Simulation summary

| crystal | space group | functional | result |
|---|---|---|---|
| monoclinic K₃Y₂AcO₆ | C2/m, No. 12 | r²SCAN | c-axis electron effective mass 0.58 mₑ; effective mass of electrons along the crystallographic b axis 0.60 mₑ; effective mass of electrons normal to the (100) plane 0.86 mₑ |
| monoclinic Dy(OH)₂Cl | P2₁/m, No. 11 | r2SCAN+rVV10 | m_e* (6° from [101]) 0.72 mₑ; effective mass of electrons along the crystallographic b axis 0.86 mₑ; m_e* (11° from [101̄]) 1.7 mₑ |
| tetragonal BiAlO₃ | P4mm, No. 99 | r²SCAN | electron mass m* in the basal (ab) plane 0.35 mₑ; c-axis electron effective mass 0.34 mₑ |
| monoclinic LaAgSn₂Se₄ | P2/m, No. 10 | r2SCAN+rVV10 | effective mass of electrons along the crystallographic b axis 0.21 mₑ; m_e* (16° from a*) 0.39 mₑ; electron effective mass at 16° from the c axis 1.4 mₑ |
| triclinic Br₂F₅ | P1̄, No. 2 | r2SCAN+rVV10 | m_e* (16° from [110]) 12 mₑ; m_e* (7° from [11̄0]) 17 mₑ |
| orthorhombic SOBr₂ | Pca2₁, No. 29 | r2SCAN+rVV10 | effective mass of electrons along the crystallographic b axis 4.5 mₑ; a-axis electron effective mass 5.2 mₑ; c-axis electron effective mass 5.8 mₑ |
| tetragonal SrPbBr₂F₂ | P4mm, No. 99 | r²SCAN | electron mass m* in the basal (ab) plane 0.53 mₑ; c-axis electron effective mass 0.32 mₑ |
| TeSeO4 | Pmmn | r2SCAN+rVV10 | c-axis electron effective mass 0.56 mₑ; effective mass of electrons along the crystallographic b axis 1.2 mₑ; a-axis electron effective mass 4.0 mₑ |
| monoclinic Tl₂AcNpSe₄ | P2/m, No. 10 | r2SCAN+rVV10 | effective mass of electrons along the crystallographic b axis 0.78 mₑ; electron m* at 6° relative to the a axis 1.6 mₑ; electron effective mass m_e* at 6° from the (001) normal 4.1 mₑ |
| orthorhombic Ba(NH₃)(BH₄)₂ | Pnma, No. 62 | r²SCAN | effective mass of electrons along the crystallographic b axis 2.0 mₑ; c-axis electron effective mass 2.0 mₑ; a-axis electron effective mass 2.4 mₑ |
| BaCd2S3 | Cmc21 | r2SCAN+rVV10 | c-axis electron effective mass 0.28 mₑ; effective mass of electrons along the crystallographic b axis 0.28 mₑ; a-axis electron effective mass 0.30 mₑ |
| rhombohedral Sc₆TeO₁₂ | R3̄, No. 148 | r²SCAN | electron mass m* in the basal (ab) plane 1.9 mₑ; c-axis electron effective mass 6.7 mₑ |
| BaCuScTe2S | Cmcm | r2SCAN+rVV10 | a-axis electron effective mass 0.27 mₑ; effective mass of electrons along the crystallographic b axis 0.70 mₑ; c-axis electron effective mass 0.86 mₑ |
| triclinic C₂₂H₂₆Cl₂N₆Pd | P1̄, No. 2 | r2SCAN+rVV10 | effective electron mass along a direction 16° from [010] 6.7 mₑ; m_e* (17° from a*) 20 mₑ; electron effective mass m_e* at 19° from the (001) normal 49 mₑ |
| triclinic RbFeNpN₃ | P1̄, No. 2 | r²SCAN | electron m* at 6° relative to the a axis 1.6 mₑ; m_e* (8° from [011̄]) 5.1 mₑ; m_e* (11° from [011]) 37 mₑ |
| Ca2TeI2 | R-3m | r2SCAN+rVV10 | electron mass m* in the basal (ab) plane 0.48 mₑ |
| orthorhombic KNa₂AlP₂ | Ibam, No. 72 | r2SCAN+rVV10 | c-axis electron effective mass 0.24 mₑ; a-axis electron effective mass 0.25 mₑ; effective mass of electrons along the crystallographic b axis 0.52 mₑ |
| monoclinic Ba₆RhAs₂I₃ | C2/m, No. 12 | r2SCAN+rVV10 | electron m* at 11° relative to the a axis 1.1 mₑ; electron effective mass m_e* at 11° from the (001) normal 1.5 mₑ; effective mass of electrons along the crystallographic b axis 1.7 mₑ |
| EuHf(BO3)2 | R-3 | r²SCAN | electron mass m* in the basal (ab) plane 1.3 mₑ; c-axis electron effective mass 1.4 mₑ |
| orthorhombic CeYSe₃ | Cmcm, No. 63 | r2SCAN+rVV10 | a-axis electron effective mass 0.37 mₑ; c-axis electron effective mass 0.84 mₑ; effective mass of electrons along the crystallographic b axis 0.85 mₑ |
| wollastonite-2M (CaSiO₃) | - | r²SCAN | effective mass of electrons along the crystallographic b axis 0.49 mₑ; electron m* at 8° relative to the a axis 0.50 mₑ; electron effective mass m_e* at 8° from the (001) normal 0.53 mₑ |
| Ca2MnPaO6 | P21/c | r2SCAN+U | effective mass of electrons along the crystallographic b axis 3.2 mₑ; a-axis electron effective mass 3.2 mₑ |
| trigonal BiInMoO₆ | P3̄1c, No. 163 | r²SCAN | electron mass m* in the basal (ab) plane 0.57 mₑ; c-axis electron effective mass 0.79 mₑ |
| monoclinic Na₃Sr₂UO₆ | C2/m, No. 12 | r2SCAN+U | electron effective mass m_e* at 18° from the (001) normal 2.9 mₑ; electron m* at 18° relative to the a axis 4.7 mₑ; effective mass of electrons along the crystallographic b axis 5.5 mₑ |
| triclinic Sr₃Ca₅Mn₅Ti₃O₂₄ | P1, No. 1 | r2SCAN+U | [011̄]-direction electron mass 0.35 mₑ; [011]-direction electron mass 0.40 mₑ |
| SrMn(CO3)2 | R-3 | r2SCAN+U | electron mass m* in the basal (ab) plane 1.2 mₑ; c-axis electron effective mass 2.4 mₑ |
| monoclinic Ca₅MnBr₁₂ | C2/m, No. 12 | r2SCAN+U+rVV10 | a-axis electron effective mass 1.8 mₑ; effective mass of electrons along the crystallographic b axis 1.8 mₑ |
| monoclinic GaVO₄ | C2/m, No. 12 | r²SCAN | effective mass of electrons along the crystallographic b axis 0.95 mₑ; effective mass of electrons normal to the (100) plane 21 mₑ |
| monoclinic CsRb₂Tl₃Br₆ | C2/m, No. 12 | r2SCAN+rVV10 | m_e* (19° from [101]) 0.40 mₑ; effective mass of electrons along the crystallographic b axis 0.41 mₑ; m_e* (22° from [101̄]) 0.70 mₑ |
| rhombohedral KAuCl₂ | R3̄m, No. 166 | r2SCAN+rVV10 | electron mass m* in the basal (ab) plane 1.4 mₑ; c-axis electron effective mass 0.27 mₑ |
| monoclinic RbNaTl₂I₄ | P2/m, No. 10 | r2SCAN+rVV10 | electron m* at 5° relative to the a axis 0.35 mₑ; effective mass of electrons along the crystallographic b axis 0.40 mₑ; electron effective mass m_e* at 5° from the (001) normal 0.80 mₑ |
| CuCdSnO4 | Imma | r²SCAN | effective mass of electrons along the crystallographic b axis 0.25 mₑ; a-axis electron effective mass 0.29 mₑ; c-axis electron effective mass 0.31 mₑ |